Formula	Symmetry	System	Method	Remark	Result
orthorhombic ZrNiPt	Cmcm, no. 63	-	r2SCAN	-	interband contribution to ε$_{2}$ at 3 eV 18; interband contribution to ε$_{2}$ at 5 eV 9.7
monoclinic Sr$_{3}$Zn$_{2}$As$_{4}$	C2/m, no. 12	-	r2SCAN+rVV10	-	zz component of the Zn electric-field-gradient tensor in its principal axis system 1.76 ×10²¹ V/m²; asymmetry parameter of the electric field gradient at Zn 0.64; Zn quadrupolar coupling constant C$_{Q}$ (absolute value) 5.20 MHz; highest Zn NQR frequency 1.46 MHz
FeNi	I41/amd	(001) surface	r2SCAN	-	surface energy σ 2.4 J/m2
tetragonal GaAl$_{2}$As$_{2}$Sb	I$\bar{4}$m2, no. 119	-	PBEsol	-	calculated min. direct gap 0.886 eV
tetragonal HfZnBi	I4/mmm, no. 139	-	r2SCAN	-	DOS near E$_{F}$ (about ±0.2 eV) 0.432 states/eV per atom
orthorhombic ZrAl$_{5}$	Cmmm, no. 65	-	r2SCAN	-	density of states at the Fermi energy 0.55 per eV per atom
hexagonal YAu$_{2}$Ga	P6$_{3}$/mmc, no. 194	-	r2SCAN	-	zz component of the Y electric-field-gradient tensor in its principal axis system -2.80 ×10²¹ V/m²; asymmetry parameter of the electric field gradient at Y 0.00; zz component of the Ga electric-field-gradient tensor in its principal axis system 8.28 ×10²¹ V/m²; asymmetry parameter of the electric field gradient at Ga 0.00; Ga quadrupolar coupling constant C$_{Q}$ (absolute value) 34.2 MHz; highest Ga NQR frequency 17.1 MHz
Sr2Pd3O8	R-3m	at 600 K	r2SCAN	-	κ$_{ph}$ 8.9 W/m-K; phonon thermal conductivity of the isotopically pure crystal 9.0 W/m-K; lattice thermal conductivity at a grain size of 100 nm 6.2 W/m-K; lattice thermal diffusivity 3.3 mm²/s; volumetric heat capacity at constant volume 2.75 MJ/(m³ K); heat-capacity-weighted anharmonic linewidth (% of frequency) 1.5
monoclinic Ca$_{2}$Ni$_{2}$Ir	C2/c, no. 15	-	r2SCAN	-	free-carrier plasma energy without interband screening 2.61 eV; lowest principal unscreened plasma frequency 2.19 eV; lowest plasmon frequency 9.62 eV; −ε$_{1}$/ε$_{2}$ at 633 nm 0.11; fraction of incident sunlight absorbed by an opaque specimen 46 %; visible light transmittance of a 10 nm film 29 %
orthorhombic CaZrO$_{3}$(010)/fcc Al(100) junction	-	-	r2SCAN+rVV10	carriers leaked into the film; an idealized interface; this method failed its lab check	frozen-ion inverse interfacial capacitance -2.0 m²/F; EOT adder in the frozen-ion approximation -0.7 angstrom
cubic LiCl(100)/pyroxene-type BiGaO$_{3}$(100) interface	-	-	r2SCAN+rVV10 with HSE06 band edges	-	hole barrier from the film into the substrate -0.944 eV; electron barrier from the substrate into the film 4.01 eV
rhombohedral AgMnSe$_{2}$	R3m, no. 160	-	r2SCAN	-	incompressibility 63 GPa